La2Rh3IrSb4 in P-4m2, #115
functional: r2SCAN
plasma frequency: 3.59 eV
rms Fermi velocity: 4.33 ×10⁵ m/s
resistivity times mean free path: 17.8 ×10⁻¹⁶ Ω m²
lowest plasma frequency: 2.73 eV
highest plasma frequency: 3.95 eV
resistivity times mean free path along best axis: 15.1 ×10⁻¹⁶ Ω m²

AgCu2SnTe4 in I-42m, #121
functional: r2SCAN+rVV10
plasma frequency: 2.96 eV
rms Fermi velocity: 4.67 ×10⁵ m/s
resistivity times mean free path: 27.5 ×10⁻¹⁶ Ω m²
lowest plasma frequency: 2.93 eV
highest plasma frequency: 3.01 eV
resistivity times mean free path along best axis: 26.5 ×10⁻¹⁶ Ω m²

SrPt2Sn2 in C2/m
functional: r2SCAN
plasma frequency: 4.47 eV
rms Fermi velocity: 7.54 ×10⁵ m/s
resistivity times mean free path: 19.5 ×10⁻¹⁶ Ω m²
lowest plasma frequency: 4.24 eV
highest plasma frequency: 4.73 eV
resistivity times mean free path along best axis: 18.5 ×10⁻¹⁶ Ω m²

La5Au2Ge2 in Cmce, #64
functional: r2SCAN
plasma frequency: 2.05 eV
rms Fermi velocity: 2.42 ×10⁵ m/s
resistivity times mean free path: 30.7 ×10⁻¹⁶ Ω m²
lowest plasma frequency: 1.74 eV
highest plasma frequency: 2.25 eV
resistivity times mean free path along best axis: 26.9 ×10⁻¹⁶ Ω m²

BaSrLa2Se4 in P2/m, #10
functional: r2SCAN+rVV10
plasma frequency: 3.69 eV
rms Fermi velocity: 5.92 ×10⁵ m/s
resistivity times mean free path: 22.2 ×10⁻¹⁶ Ω m²
lowest plasma frequency: 3.50 eV
highest plasma frequency: 3.79 eV
resistivity times mean free path along best axis: 21.2 ×10⁻¹⁶ Ω m²

Sc3MgNi8 in R3m, #160
functional: r2SCAN
plasma frequency: 3.15 eV
rms Fermi velocity: 2.98 ×10⁵ m/s
resistivity times mean free path: 15.3 ×10⁻¹⁶ Ω m²
lowest plasma frequency: 3.11 eV
highest plasma frequency: 3.22 eV
resistivity times mean free path along best axis: 14.7 ×10⁻¹⁶ Ω m²

PdRhIrO6 in P-31c, #163
functional: r2SCAN
plasma frequency: 1.35 eV
rms Fermi velocity: 1.95 ×10⁵ m/s
resistivity times mean free path: 57.6 ×10⁻¹⁶ Ω m²
lowest plasma frequency: 1.26 eV
highest plasma frequency: 1.52 eV
resistivity times mean free path along best axis: 50.3 ×10⁻¹⁶ Ω m²

CrFeB3 in Cmcm
functional: r2SCAN
plasma frequency: 2.87 eV
rms Fermi velocity: 2.85 ×10⁵ m/s
resistivity times mean free path: 18.2 ×10⁻¹⁶ Ω m²
lowest plasma frequency: 2.26 eV
highest plasma frequency: 3.37 eV
resistivity times mean free path along best axis: 13.9 ×10⁻¹⁶ Ω m²

YbIr3B2 in P6/mmm, #191
functional: r2SCAN
plasma frequency: 3.06 eV
rms Fermi velocity: 2.29 ×10⁵ m/s
resistivity times mean free path: 20.3 ×10⁻¹⁶ Ω m²
lowest plasma frequency: 3.03 eV
highest plasma frequency: 3.07 eV
resistivity times mean free path along best axis: 17.1 ×10⁻¹⁶ Ω m²

VMn2Pd5 in Pbam, #55
functional: r2SCAN
plasma frequency: 3.71 eV
rms Fermi velocity: 3.41 ×10⁵ m/s
resistivity times mean free path: 15.5 ×10⁻¹⁶ Ω m²
lowest plasma frequency: 3.30 eV
highest plasma frequency: 4.31 eV
resistivity times mean free path along best axis: 12.2 ×10⁻¹⁶ Ω m²

AcFePH in P4/nmm, #129
functional: r2SCAN
plasma frequency: 1.20 eV
rms Fermi velocity: 3.12 ×10⁵ m/s
resistivity times mean free path: 113 ×10⁻¹⁶ Ω m²
lowest plasma frequency: 1.03 eV
highest plasma frequency: 1.27 eV
resistivity times mean free path along best axis: 96.0 ×10⁻¹⁶ Ω m²

La3Au9Sn2 in Immm, #71
functional: r2SCAN
plasma frequency: 3.46 eV
rms Fermi velocity: 4.85 ×10⁵ m/s
resistivity times mean free path: 21.2 ×10⁻¹⁶ Ω m²
lowest plasma frequency: 2.86 eV
highest plasma frequency: 4.19 eV
resistivity times mean free path along best axis: 15.0 ×10⁻¹⁶ Ω m²

Ba2Pd4ZnSb3 in P-4m2
functional: r2SCAN
plasma frequency: 3.89 eV
rms Fermi velocity: 5.23 ×10⁵ m/s
resistivity times mean free path: 18.7 ×10⁻¹⁶ Ω m²
lowest plasma frequency: 2.75 eV
highest plasma frequency: 4.35 eV
resistivity times mean free path along best axis: 14.9 ×10⁻¹⁶ Ω m²

Cu6AuGe2 in P-62m
functional: r2SCAN
plasma frequency: 5.78 eV
rms Fermi velocity: 7.94 ×10⁵ m/s
resistivity times mean free path: 12.4 ×10⁻¹⁶ Ω m²
lowest plasma frequency: 5.63 eV
highest plasma frequency: 6.07 eV
resistivity times mean free path along best axis: 10.5 ×10⁻¹⁶ Ω m²

Cu3Ag2Al2 in C2/m, #12
functional: r2SCAN
plasma frequency: 7.20 eV
rms Fermi velocity: 10.5 ×10⁵ m/s
resistivity times mean free path: 10.4 ×10⁻¹⁶ Ω m²
lowest plasma frequency: 7.04 eV
highest plasma frequency: 7.31 eV
resistivity times mean free path along best axis: 10.1 ×10⁻¹⁶ Ω m²

LaMgAu4Sn2 in R-3m, #166
functional: r2SCAN
plasma frequency: 4.27 eV
rms Fermi velocity: 6.96 ×10⁵ m/s
resistivity times mean free path: 20.2 ×10⁻¹⁶ Ω m²
lowest plasma frequency: 3.59 eV
highest plasma frequency: 4.57 eV
resistivity times mean free path along best axis: 17.9 ×10⁻¹⁶ Ω m²

LiYCu2As2 in P-3m1, #164
functional: r2SCAN
plasma frequency: 1.58 eV
rms Fermi velocity: 5.75 ×10⁵ m/s
resistivity times mean free path: 117 ×10⁻¹⁶ Ω m²
lowest plasma frequency: 1.56 eV
highest plasma frequency: 1.61 eV
resistivity times mean free path along best axis: 112 ×10⁻¹⁶ Ω m²

CaTa6C3S6 in C2/m, #12
functional: r2SCAN
plasma frequency: 3.93 eV
rms Fermi velocity: 6.65 ×10⁵ m/s
resistivity times mean free path: 22.2 ×10⁻¹⁶ Ω m²
lowest plasma frequency: 0.50 eV
highest plasma frequency: 4.81 eV
resistivity times mean free path along best axis: 14.9 ×10⁻¹⁶ Ω m²

MoCrRuPt in Pmmm, #47
functional: r2SCAN
plasma frequency: 5.86 eV
rms Fermi velocity: 5.11 ×10⁵ m/s
resistivity times mean free path: 8.17 ×10⁻¹⁶ Ω m²
lowest plasma frequency: 5.49 eV
highest plasma frequency: 6.27 eV
resistivity times mean free path along best axis: 7.60 ×10⁻¹⁶ Ω m²

YHg in Pm-3m, #221
functional: r2SCAN
plasma frequency: 4.80 eV
rms Fermi velocity: 5.77 ×10⁵ m/s
resistivity times mean free path: 12.9 ×10⁻¹⁶ Ω m²

Ti8O2N3 in C2/m, #12
functional: r2SCAN
plasma frequency: 2.57 eV
rms Fermi velocity: 2.28 ×10⁵ m/s
resistivity times mean free path: 17.8 ×10⁻¹⁶ Ω m²
lowest plasma frequency: 2.21 eV
highest plasma frequency: 2.95 eV
resistivity times mean free path along best axis: 13.9 ×10⁻¹⁶ Ω m²

Ca5Au2Bi in I4/mcm
functional: r2SCAN
plasma frequency: 2.14 eV
rms Fermi velocity: 3.29 ×10⁵ m/s
resistivity times mean free path: 37.6 ×10⁻¹⁶ Ω m²
lowest plasma frequency: 2.06 eV
highest plasma frequency: 2.17 eV
resistivity times mean free path along best axis: 36.4 ×10⁻¹⁶ Ω m²

MnNi4Pt in F-43m
functional: r2SCAN
plasma frequency: 4.74 eV
rms Fermi velocity: 3.31 ×10⁵ m/s
resistivity times mean free path: 9.41 ×10⁻¹⁶ Ω m²
spin polarisation of current: 42 %

La4AgGa12 in Im-3m
functional: r2SCAN
plasma frequency: 3.97 eV
rms Fermi velocity: 5.92 ×10⁵ m/s
resistivity times mean free path: 20.0 ×10⁻¹⁶ Ω m²

LaCu5Ga2 in Immm, #71
functional: r2SCAN
plasma frequency: 5.12 eV
rms Fermi velocity: 6.30 ×10⁵ m/s
resistivity times mean free path: 12.4 ×10⁻¹⁶ Ω m²
lowest plasma frequency: 4.58 eV
highest plasma frequency: 6.05 eV
resistivity times mean free path along best axis: 8.59 ×10⁻¹⁶ Ω m²

Zr2IrGa in P21/m, #11
functional: r2SCAN
plasma frequency: 2.67 eV
rms Fermi velocity: 3.17 ×10⁵ m/s
resistivity times mean free path: 23.7 ×10⁻¹⁶ Ω m²
lowest plasma frequency: 2.10 eV
highest plasma frequency: 3.15 eV
resistivity times mean free path along best axis: 18.6 ×10⁻¹⁶ Ω m²

HfAu4Ga in Cmmm, #65
functional: r2SCAN
plasma frequency: 4.58 eV
rms Fermi velocity: 8.02 ×10⁵ m/s
resistivity times mean free path: 20.7 ×10⁻¹⁶ Ω m²
lowest plasma frequency: 3.42 eV
highest plasma frequency: 5.14 eV
resistivity times mean free path along best axis: 15.9 ×10⁻¹⁶ Ω m²

Ca2AgSn3 in Cm, #8
functional: r2SCAN
plasma frequency: 3.63 eV
rms Fermi velocity: 5.94 ×10⁵ m/s
resistivity times mean free path: 23.3 ×10⁻¹⁶ Ω m²
lowest plasma frequency: 2.55 eV
highest plasma frequency: 4.07 eV
resistivity times mean free path along best axis: 17.9 ×10⁻¹⁶ Ω m²

Nb7Co6 in R-3m, #166
functional: r2SCAN
plasma frequency: 2.13 eV
rms Fermi velocity: 1.58 ×10⁵ m/s
resistivity times mean free path: 18.8 ×10⁻¹⁶ Ω m²
lowest plasma frequency: 2.01 eV
highest plasma frequency: 2.19 eV
resistivity times mean free path along best axis: 17.8 ×10⁻¹⁶ Ω m²

Mn2Ni3P in R-3m, #166
functional: r2SCAN
plasma frequency: 3.30 eV
rms Fermi velocity: 2.89 ×10⁵ m/s
resistivity times mean free path: 14.8 ×10⁻¹⁶ Ω m²
lowest plasma frequency: 2.74 eV
highest plasma frequency: 4.19 eV
resistivity times mean free path along best axis: 10.3 ×10⁻¹⁶ Ω m²

La2Ag3Sn2 in C2/m, #12
functional: r2SCAN
plasma frequency: 3.22 eV
rms Fermi velocity: 4.22 ×10⁵ m/s
resistivity times mean free path: 21.9 ×10⁻¹⁶ Ω m²
lowest plasma frequency: 2.47 eV
highest plasma frequency: 3.57 eV
resistivity times mean free path along best axis: 18.8 ×10⁻¹⁶ Ω m²

BaZn2Al2 in I4/mmm, #139
functional: r2SCAN
plasma frequency: 5.26 eV
rms Fermi velocity: 7.70 ×10⁵ m/s
resistivity times mean free path: 14.2 ×10⁻¹⁶ Ω m²
lowest plasma frequency: 4.30 eV
highest plasma frequency: 5.68 eV
resistivity times mean free path along best axis: 12.2 ×10⁻¹⁶ Ω m²